crystal  symmetry  theory  volume of the conventional unit cell (Z = 2) [Å³]
SbB7N8  Imm2  PBE+D3(BJ)  323.3